Computed values

PBEsol predicts that orthorhombic Na2HgBr2Cl2 in Cmmm (remark: doubtful: the cell and its end members may not have kept one structure) has a formation energy referenced to the Cmmm phases of Na2HgBr4 and Na2HgCl4 of -14.89 meV/atom.